First-principles data

crystal, symmetry, system, method, remark, result
SrRhSn5, P4/mmm, -, r2SCAN, -, rhodium 4d occupation number per atom 8.5; occupied Rh 4d band center relative to the Fermi level -2.81 eV; tin 5s occupation number per atom 1.6; occupied Sn 5s band center relative to the Fermi level -7.19 eV; tin 5p occupation number per atom 2.6; occupied Sn 5p band center relative to the Fermi level -3.13 eV
monoclinic BeSiO3, "Cc, monoclinic", -, a fit to the RPA's screening (on r²SCAN's bands), -, inverse screening length 1.43 Å⁻¹
BiCuRuO5, C2/c, 99Ru Mössbauer spectrum, r2SCAN, -, Ru isomer shift δ (vs. Ru metal) 0.08 mm/s; quadrupolar coupling constant at the Ru nucleus 0.40 mm/s; principal component of the electric field gradient at the ruthenium site 5.16 ×10²¹ V/m²; EFG asymmetry parameter η at the Ru site 0.20
hexagonal BaZnOPo, "P63mc, hexagonal", -, PBEsol, -, average volume per atom 26 Å^3/atom
CuBe2GaS4, I-4, -, HSE06, -, magnetic moment 0.0 μ_B/atom
trigonal Y2GeBr2, "P-3m1, trigonal", -, r²SCAN+rVV10, -, principal component of the electric field gradient at the yttrium site 1.15 ×10²¹ V/m²; EFG asymmetry parameter η at the Y site 0.00; principal component of the electric field gradient at the germanium site -0.26 ×10²¹ V/m²; EFG asymmetry parameter η at the Ge site 0.00; absolute value of the nuclear quadrupole coupling constant of germanium 1.21 MHz; Ge NQR frequency ν_NQR (highest line) 0.201 MHz
triclinic Y3AgO6, "P-1, triclinic", -, r²SCAN shifted to the HSE06 gap, -, refractive index at 589 nm for light polarized at 36° to a 1.98; principal refractive index at 589 nm (axis inclined 26° to c) 2.48; refractive index n at 16° from [010] (λ = 589 nm) 2.59
orthorhombic Ba5Au2Ga, "Fmmm, orthorhombic", "lithium substituting for gold, site fraction 1/8", r2SCAN, -, D(E) averaged from about 0.4 eV below to about 0.4 eV above EF 0.980 states/eV per atom
monoclinic ZnGaGeN3, "Cm, monoclinic", -, r2SCAN, -, formation energy from the elements -0.4 eV atom⁻¹
P4/mmm CoPt(100) on P42/nmc HfO2(100), -, -, r²SCAN+rVV10, -, closest atomic contact across the interface 1.94 angstrom; interface dipole (ID) 1.03 eV
monoclinic AlMo, "C2/m, monoclinic", -, EAM (force field), doubtful: it relaxed to a cell whose proportions differ from the given one's by over 8%, average volume per atom 17 Å^3/atom
monoclinic RbAg2PSeS3, "Cm, monoclinic", -, r2SCAN, -, mean Bader effective charge QB of Rb 0.81 e; mean Bader effective charge QB of Ag 0.42 e; mean Bader effective charge QB of P 1.29 e; mean Bader effective charge QB of Se -0.53 e; mean Bader effective charge QB of S -0.81 e